DFT results

NiIr3 [I4/mmm]
functional: r2SCAN
largest atomic moment: 0.73 μB
magnetisation: 0.27 T
size of the spin polarisation at Fermi level: 19 %
lead of parallel spins over the best other order: 16 meV per magnetic atom

rhombohedral Co2FeV [R-3m, rhombohedral]
functional: r2SCAN
resistivity times mean free path along worst axis: 15.6 ×10⁻¹⁶ Ω m²
spin polarisation of current: 6 %

tetragonal La3RhZn2 [P4/mmm, tetragonal]
functional: LDA
density of states within about 0.4 eV of the Fermi level: 0.919 states/eV per atom

rhombohedral Ir3MgSi7 [R-3c, rhombohedral]
functional: r2SCAN
remark: metallic, and in good metals electrons carry most of the heat
bulk over shear modulus: 2.05
longitudinal sound speed: 6.10 km/s
transverse sound speed: 3.31 km/s
mean sound speed: 3.70 km/s
Debye temperature: 448 K
minimum lattice thermal conductivity: 1.2 W/(m K)

rhombohedral Al2InNi3 [R-3m, rhombohedral]
functional: PET-OMat-S (machine-learned potential)
lowest optical phonon at the zone centre (negative if imaginary): -86.68 cm⁻¹

α-O2Pb(001) slab, outermost layer O, subsurface Pb
functional: r2SCAN
tensile surface stress averaged over directions: 1.7 N/m

orthorhombic CuInPd14 [Amm2, orthorhombic]
functional: r2SCAN
magnetisation: 0.17 T
spin polarisation at Fermi level: -59 %

L10 AuCu [P4/mmm, tetragonal]
functional: N12
lowest optical phonon at the zone centre (negative if imaginary): 159.4 cm⁻¹

triclinic C23H34O3 [P1, triclinic]
functional: r²SCAN+rVV10
bulk over shear modulus: 3.23
longitudinal sound speed: 3.91 km/s
transverse sound speed: 1.83 km/s
mean sound speed: 2.06 km/s
Debye temperature: 309 K
minimum lattice thermal conductivity: 1.1 W/(m K)

tetragonal CaF8Na2Np [I-4m2, tetragonal]
functional: r²SCAN+U
mean Bader charge (Na): 0.91 e
mean Bader charge (Ca): 1.70 e
mean Bader charge (Np): 2.83 e
mean Bader charge (F): -0.79 e

rhombohedral Br6CaLi2Mg [R3, rhombohedral]
functional: r2SCAN
mean electronic relative permittivity: 3.187
long-wavelength refractive index (mean over directions): 1.785
birefringence (extraordinary less ordinary index): 0.004

tetragonal AuPd14Zr [P4/mmm, tetragonal], neutral missing Pd atom (VPd) (site 2 of 5), supercell size: 32 atoms
functional: HISS
density of states within about 0.4 eV of the Fermi level: 0.710 states/eV per atom